Computed values

trigonal Nb₂AuTe₄ in No. 156 by r2SCAN+rVV10 => stiffness coefficient c11 90.3 GPa, stiffness coefficient c12 20.5 GPa, stiffness coefficient c13 33.4 GPa, stiffness coefficient c33 78.4 GPa, stiffness coefficient c44 16.2 GPa, stiffness coefficient c14 -1.1 GPa